Calculated properties

Compound & Symmetry & System & Functional & Remark & Result \\
\hline
triclinic Pr₄V₅Si₄O₂₂ & P1̄, no. 2 & - & r2SCAN+U & - & effective mass of electrons 1.70 m₀ \\
L12 TaIr3 & Pm-3m & - & r²SCAN & - & vibrational free energy F_vib at T = 50 K 27 meV atom⁻¹; vibrational free energy F_vib at T = 100 K 23 meV atom⁻¹; vibrational free energy F_vib at T = 200 K 4 meV atom⁻¹; vibrational free energy F_vib at T = 298 K -27 meV atom⁻¹; vibrational free energy F_vib at T = 600 K -165 meV atom⁻¹; vibrational free energy F_vib at T = 1000 K -409 meV atom⁻¹ \\
tetragonal Bi₂InO₄Cl & P4/mmm, no. 123 & - & r²SCAN & - & 5p-projected electron count per In site in the occupied bands 0.7; centroid of the occupied In 5p PDOS (E_VBM = 0) -3.50 eV; 2p-projected electron count per O site in the occupied bands 4.9; centroid of the occupied O 2p PDOS (E_VBM = 0) -2.62 eV; 3p-projected electron count per Cl site in the occupied bands 5.6; centroid of the occupied Cl 3p PDOS (E_VBM = 0) -2.17 eV \\
Mg/InAlAs₂(001) stack & - & - & r2SCAN with HSE06 band edges & this method failed a lab check: a barrier's change between two contacts on one III–V crystal; this method failed a lab check: a barrier's change between two nitrides or other such compounds on Si or Ge & E_c − E_F at the interface 0.238 eV; E_F − E_v at the interface 1.12 eV \\
monoclinic Tl₂TeO₃ & P2₁/c, no. 14 & lead on the thallium site (Pb_Tl), 4e site, x = 0.0, y = 0.23, z = 0.39, in the growth limit that most favours the defect & r2SCAN+rVV10 with HSE06 band edges & - & formation energy (E_F = E_g/2) 0.19 eV \\
rhombohedral P₂TeSe₆ & R3, no. 146 & - & r2SCAN+rVV10 & - & E_form -0.07 eV atom⁻¹ \\
monoclinic TiTaSe₄ & P2/m, no. 10 & - & r2SCAN+rVV10 & - & DOS at E_F with SOC 0.39 per eV per atom \\
rhombohedral AlB₃As₄ & R3m, no. 160 & - & PET-MAD-S 1.6 (machine-learned potential) & - & volume per atom 15.8 Å3/atom \\
tetragonal RuGa₃ & P4₂/mnm, no. 136 & - & HSE06 & - & calculated energy gap 0.80 eV \\
GdBi3O4Cl4 & Pmm2 & - & r2SCAN+rVV10 & - & volume per atom 18.3 Å3/atom \\
tetragonal HfTi₂Ru₃ & P4/mmm, no. 123 & - & r²SCAN & - & V_zz(Hf) 0.79 ×10²¹ V/m²; Hf-site field-gradient asymmetry parameter 0.00; magnitude of C_Q(Hf) 64.1 MHz; highest NQR transition frequency for Hf 13.7 MHz; V_zz(Ti) -0.27 ×10²¹ V/m²; Ti-site field-gradient asymmetry parameter 0.00 \\
tetragonal Sr₄BiTe₂Br & I4/mmm, no. 139 & - & r2SCAN+rVV10 & - & E_form -1.83 eV atom⁻¹ \\
Sc4RhPt2Zn & R-3m & - & r²SCAN & - & scandium 3d density of states at the Fermi energy per eV per scandium atom 0.44; rhodium 4d density of states at the Fermi energy per eV per rhodium atom 0.38; platinum 5d density of states at the Fermi energy per eV per platinum atom 0.24; zinc 3d density of states at the Fermi energy per eV per zinc atom 0.007 \\
monoclinic ordered MgGa₀.₅Al₀.₅ & C2/m, no. 12 & - & r²SCAN & - & intraband plasma frequency 8.21 eV; square root of the mean-square Fermi velocity 11.6 ×10⁵ m/s; resistivity–mean free path product (ρλ) 8.93 ×10⁻¹⁶ Ω m²; lowest free-carrier plasma energy 7.63 eV; maximum Drude plasma frequency 8.49 eV; product of resistivity and electron mean free path along the most favourable axis 8.44 ×10⁻¹⁶ Ω m² \\
tetragonal Ru₂InSi & P4/mmm, no. 123 & - & r²SCAN & - & second-order elastic constant C11 389 GPa; second-order elastic constant C12 123 GPa; second-order elastic constant C13 164 GPa; second-order elastic constant C33 265 GPa; second-order elastic constant C44 94.3 GPa; second-order elastic constant C66 82.0 GPa \\
TlPCl3 & P-1 & - & r2SCAN+rVV10 & - & E_form -0.87 eV atom⁻¹ \\
monoclinic CdS₆I₂ & C2/m, no. 12 & - & r2SCAN+rVV10 shifted to the HSE06 gap & - & refractive index n (λ → ∞) 2.34; ion-clamped dielectric constant 5.45; index of refraction n for 589 nm light 2.47; long-wavelength refractive-index anisotropy 0.299; birefringence Δn at 589 nm 0.352; Abbe number V_d 12 \\
BaIn2Se2S2 & Cccm & - & r2SCAN+rVV10 & - & E_form -1.28 eV atom⁻¹ \\
monoclinic Ba₆Bi₂PSe & P2₁/c, no. 14 & - & r2SCAN+rVV10 & - & DOS(E_F) 0.36 per eV per atom \\
tetragonal HfTiNbGa & P4mm, no. 99 & - & MACE-MPA-0 (machine-learned potential) & - & E_form -0.28 eV atom⁻¹ \\
monoclinic Ba₂NiBr₆ & P2₁/c, no. 14 & - & r2SCAN+U+rVV10 & - & energy above the convex hull 16 meV atom⁻¹; mass per unit volume 4.87 g/cm3 \\
trigonal NaLiGeF₆ & P312, no. 149 & - & r²SCAN & - & E_form -2.95 eV atom⁻¹ \\
trigonal Hf₂Ti₂CN₃ & P3̄m1, no. 164 & - & GGA-PBEsol & - & calculated energy gap 0.00 eV \\
hexagonal MnInO₃ & P6₃cm, no. 185 & - & r2SCAN+U & - & elastic shear modulus 68.8 GPa; elastic modulus 184 GPa; Poisson's ratio ν 0.33; mass per unit volume 6.25 g/cm3; bulk modulus under hydrostatic loading 184 GPa; universal elastic anisotropy index 0.76 \\
rhombohedral Rb₄CdCl₆ & R3̄c, no. 167 & neutral rubidium monovacancy (V_Rb), under Rb-rich growth conditions, 6a site at x = 0, y = 0, z = 0.25 & r2SCAN+rVV10 & - & formation energy without structural relaxation 5.69 eV; change in total magnetic moment 1 μ_B \\
Cu5O2(PO4)2 & P-1 & (001) surface & r²SCAN & - & ΔE_H* (r2SCAN) -0.36 eV \\
tetragonal BaYS₂F & P4/mmm, no. 123 & mobile electrons & HSE06 + spin-orbit coupling & - & Seebeck coefficient at 900 K and a carrier concentration of 1e+18 cm⁻³ -551 μV K⁻¹; Seebeck coefficient at 900 K and a carrier concentration of 1e+19 cm⁻³ -354 μV K⁻¹; Seebeck coefficient at 900 K and a carrier concentration of 1e+20 cm⁻³ -173 μV K⁻¹ \\
triclinic C₂₄H₃₂N₂O₄ & P1̄, no. 2 & - & r2SCAN+rVV10 & - & 2p-projected electron count per N site in the occupied bands 3.5; centroid of the occupied N 2p PDOS (E_VBM = 0) -4.11 eV \\
Th3B2C3 & P2/m & - & r²SCAN & - & intraband plasma frequency 3.45 eV; square root of the mean-square Fermi velocity 5.01 ×10⁵ m/s; resistivity–mean free path product (ρλ) 21.9 ×10⁻¹⁶ Ω m²; lowest free-carrier plasma energy 2.16 eV; maximum Drude plasma frequency 4.20 eV; product of resistivity and electron mean free path along the most favourable axis 15.9 ×10⁻¹⁶ Ω m² \\
amorphous Ge13Sb9Te71Se7 & - & - & r2SCAN+rVV10 & a learned potential made the glass & isochoric specific heat capacity from harmonic phonons at 500 K 0.212 kJ/(kg K); isochoric specific heat capacity from harmonic phonons at 600 K 0.213 kJ/(kg K) \\
La3Al4 & Immm & - & r²SCAN & - & DOS(E_F) 0.61 per eV per atom \\
monoclinic Ba₂Ru₃O₁₀ & C2/m, no. 12 & temperature: 600 K & r²SCAN & - & intragranular κ_lat along the a axis (grain size 100 nm) 1.1 W/mK; lattice contribution to the thermal conductivity along b within one grain of size 100 nm 1.0 W/mK; single-grain lattice thermal conductivity κ_l (c axis, 100 nm grain) 0.98 W/mK \\